According to r2SCAN with HSE06 band edges, the Ge_{As} defect in tetragonal ZnAs2 (P43212) (site 8b at 0.17 0.69 0.45) (remark: further charges may be stable) has an emission width at 300 K (electron capture at charge 0) of 0.20 eV.
At the r2SCAN with HSE06 band edges level, the V_{Na} defect in monoclinic Na2Ga2GeO6 (C2/m) (remark: further charges may be stable) shows an emission width at 300 K (electron capture at charge 0) of 0.74 eV.
At the DD-RSH-CAM level, the Au_{Ta} defect in B-Ta2O5 (C2/c) shows an emission width at 300 K (electron capture at charge -1) of 0.77 eV.
According to r2SCAN with HSE06 band edges, interstitial H in Sc2WO6 (P42/mnm) (remark: further charges may be stable) has an emission width at 300 K (hole capture at charge 0) of 0.67 eV.